DFT results

We ran r2SCAN on orthorhombic Ca4CuAl3 [Pmm2] and found that its distance to the convex hull is 65 meV/atom, its cohesion energy is 3.08 eV/atom, its N(EF) is 0.57 per eV per atom, its unrenormalised electronic heat capacity coefficient is 10.72 mJ/(mol K²) and its mass per unit volume is 2.34 g/cc. We ran r2SCAN on tetragonal Cr2MnNi9 [P4/mmm] and found that its distance to the convex hull is 24 meV/atom, its cohesion energy is 4.38 eV/atom, its N(EF) is 1.04 per eV per atom, its unrenormalised electronic heat capacity coefficient is 29.3 mJ/(mol K²) and its mass per unit volume is 8.61 g/cc. We ran PBEsol on scheelite ZrGeO4 and found that its min. optical phonon freq. at Γ (imag. as negative) is 160.3 cm⁻¹, its mean linear expansion coefficient α at 300 K is 4.436 ppm/K, its average Grüneisen parameter at 300 K is 1.021, its CP(T = 300 K) is 108.90 J/(mol K) and its entropy at 298.15 K is 96.48 J/(mol K). We ran PBEsol on wurtzite BeO [P6_3mc] and found that its mean linear expansion coefficient α at 300 K is 4.256 ppm/K, its average Grüneisen parameter at 300 K is 0.892, its CP(T = 300 K) is 25.90 J/(mol K) and its entropy at 298.15 K is 14.164 J/(mol K). In the lab, it shows a linear thermal expansion coefficient of 7.6 10⁻⁶/K (298 to 973 K, 100% BeO ceramic), a Grüneisen parameter of 1.27 (bromellite, 298 K), a heat capacity of 25.57 J/(mol K) (298 K) and a standard entropy of 13.77 J/(mol K) (alpha, 298.15 K). We ran r2SCAN on cubic NiRh3Si8 [Pm-3m] and found that its mean linear expansion coefficient α at 300 K is 7.991 ppm/K, its average Grüneisen parameter at 300 K is 1.630, its CP(T = 300 K) is 265.3 J/(mol K) and its entropy at 298.15 K is 285.1 J/(mol K). We ran r2SCAN on ScPt2Si [Cmcm] and found that its CV at 50 K is 30.0 J/(mol K), its CV at 100 K is 59.2 J/(mol K), its CV at 200 K is 83.6 J/(mol K), its CV at 298 K is 91.6 J/(mol K), its CV at 600 K is 97.6 J/(mol K) and its CV at 1000 K is 98.8 J/(mol K). When HfTaB4 [Immm] is calculated with r2SCAN, the distance to the convex hull is 23 meV/atom, the cohesion energy is 7.40 eV/atom, the N(EF) is 0.21 per eV per atom, the unrenormalised electronic heat capacity coefficient is 3.00 mJ/(mol K²), the mass per unit volume is 11.79 g/cc and the ΔHf (incl. SOC) is -0.881 eV/atom. When monoclinic ZrMn2Pd8 [C2/m] is calculated with r2SCAN, the distance to the convex hull is 47 meV/atom, the cohesion energy is 4.61 eV/atom, the N(EF) is 0.42 per eV per atom, the unrenormalised electronic heat capacity coefficient is 11.0 mJ/(mol K²) and the mass per unit volume is 10.34 g/cc. We ran r2SCAN on tetragonal CaY8 [I4/mmm] and found that its distance to the convex hull is 91 meV/atom, its cohesion energy is 3.80 eV/atom, its N(EF) is 1.00 per eV per atom, its unrenormalised electronic heat capacity coefficient is 21.33 mJ/(mol K²) and its mass per unit volume is 4.00 g/cc. We ran a learned potential, harmonic, on a structure that the potential relaxed and DFT didn't on monoclinic Na3LiBe2F8 [C2/c] (element: Na) and found that its upper-to-lower edge frequency ratio of the lowest phonon band gap (machine-learning potential, 1 if no gap) is 1.02, its zero-point energy from a machine-learned potential is 63.3 meV/atom, its harmonic lattice entropy at 298 K from ML force field phonons is 312 J/(mol K), its average vibrational frequency of Na from a machine-learning potential is 188 cm⁻¹ and its one-dimensional root-mean-square displacement of sodium at 298 K (MLIP) is 0.140 Å. We ran PBEsol+DMFT on rutile VO2 [P42/mnm] (at 4.5 GPa) and found that its Sommerfeld coefficient is 18.759 mJ/(mol K²). When Heusler TiCu2In [Fm-3m] is calculated with PBEsol+DMFT, the Sommerfeld coefficient is 5.396 mJ/(mol K²). When non-crystalline zinc germanium tin oxide (Zn0.56Ge0.3Sn0.14O1.44) is calculated with r2SCAN+rVV10 (remark: a learned potential made the glass), the S_vib(300 K) is 2.55 k_B per atom and the zero point energy EZP is 67.2 meV/atom. We ran PBEsol+DMFT on trigonal NbMn8Ru3 [P3m1] and found that its Sommerfeld coefficient is 44.16 mJ/(mol K²). When tetragonal Ta3W [P4/mmm] is calculated with r2SCAN, the distance to the convex hull is 28 meV/atom, the cohesion energy is 7.99 eV/atom, the N(EF) is 0.99 per eV per atom, the unrenormalised electronic heat capacity coefficient is 9.36 mJ/(mol K²), the mass per unit volume is 17.35 g/cc and the ΔHf (incl. SOC) is -0.034 eV/atom. We ran r2SCAN+rVV10 on amorphous Hf70Si30 oxide (remark: a learned potential made the glass) and found that its S_vib(300 K) is 2.23 k_B per atom and its zero point energy EZP is 78.6 meV/atom.